Computed values

crystal; space group; functional; result
Th2Ni17; P63/mmc; r²SCAN; "mean atoms-in-molecules (AIM) charge on Th 1.79 e; mean atoms-in-molecules (AIM) charge on Ni -0.21 e"
K3BeF5; I4/mcm; r²SCAN; "electric field gradient V_zz at Be -0.03 ×10²¹ V/m²; η of the EFG at Be 0.00; Be quadrupolar coupling constant C_Q (absolute value) 0.038 MHz; highest-frequency Be NQR line 0.019 MHz"